DFT results

r²SCAN gives InAlSe<sub>3</sub> (indium aluminum selenide) in Cc, #9 a magnetic moment of 0.00 μB/formula unit.
r²SCAN predicts that intermetallic ZrReTc in Imma, #74 has a magnetic moment of 0.00 μB/formula unit.
r²SCAN predicts that Co2PdZn2 in I4/mmm (remark: the magnetic order is undecided) has a net moment of 3.53 μB/formula unit.
r²SCAN predicts that intermetallic VPt<sub>12</sub>Zn<sub>3</sub> in P4/mmm, #123 has a M<sub>tot</sub> per f.u. of 0.00 Bohr magnetons.
r2SCAN+rVV10 predicts that Ag<sub>3</sub>BrI<sub>2</sub> in Pmmm, #47 has a total magnetic moment of 0.00 μB/formula unit.
AM05 predicts that intermetallic CoTaMo<sub>4</sub> in Cmmm, #65 (remark: another spin order may be lower) has a total magnetic moment of 1.81 μB per formula unit.
r2SCAN+rVV10 gives Rb<sub>2</sub>AgVCl<sub>6</sub> (rubidium silver vanadium chloride) in C2/m, #12 (remark: the magnetic order is undecided) a magnetic moment of 2.0 μB/formula unit.
r2SCAN+rVV10 gives Be<sub>3</sub>N<sub>3</sub>Sb in P-3, #147 a net moment per formula unit of 0.00 μB.
PBE+U gives NaLaVO<sub>4</sub> (sodium lanthanum vanadium oxide) in P4/nmm, #129 a net moment of 0.00 μB/formula unit.
r²SCAN predicts that ZrFe<sub>4</sub>Ge<sub>6</sub> (zirconium iron germanide) in I-42m, #121 has a magnetic moment per formula unit of 0.00 μB.
HSE gives RbMnTe<sub>2</sub> (rubidium manganese telluride) in I-4m2, #119 a magnetic moment of 4.0 μB/formula unit.
GGA-PBE gives Li<sub>6</sub>NiCl<sub>8</sub> (lithium nickel chloride) in Fm-3m, #225 (remark: other calculations of this phase find no net moment) a magnetic moment per formula unit of 2.00 μB.
r²SCAN predicts that PbYbF<sub>5</sub> (lead ytterbium fluoride) in C2/c, #15 has a net moment per formula unit of 1.00 μB.
r²SCAN gives AlO<sub>7</sub>SbSr<sub>3</sub> in I4mm, #107 a total moment μ<sub>tot</sub> of 0.00 μB per formula unit.
r²SCAN predicts that LiAg23S8F8 in P1 has a total moment μ<sub>tot</sub> of 0.00 μB per formula unit.
HSE predicts that Zn<sub>2</sub>Cr<sub>3</sub>O<sub>8</sub> (zinc chromium oxide) in C2/m, #12 (remark: another spin order may be lower) has a magnetic moment per formula unit of 6.00 μB.